Simulation summary

Q: What does the RPA on a reaction (on r2SCAN's orbitals) give for Y$_{5}$Ir$_{3}$ [P6$_{3}$/mcm, hexagonal]?
A: The RPA reaction energy for release of solid Y is 0.28 eV per Y atom.